Calculated properties

VTa2NbO8 (Pmmm) | PBE+U (remark: another spin order may be lower) | magnetic moment: 2.16 μB/formula unit
AgF6Pb (#2) | PBE | magnetic moment: 0.00 μB/formula unit